Simulation summary

tetragonal HfZrRu₂Bi₂ (P-4m2, No. 115) by PET-OMAD-S (machine-learned potential) → cell volume 128.8 Å³, number of formula units Z 1